| compound | symmetry | functional | result |
|---|---|---|---|
| GdYO2S | #156 | r2SCAN | hole eff. mass (ab plane) 0.88 m_e; mh* along c 5.6 m_e |
| La3O3(PO4) | #12 | r2SCAN | hole effective mass mh* at 2° from [001] 4.3 m_e; hole effective mass mh* at 2° from the (100) normal 7.6 m_e; hole mass along the b-axis 10 m_e |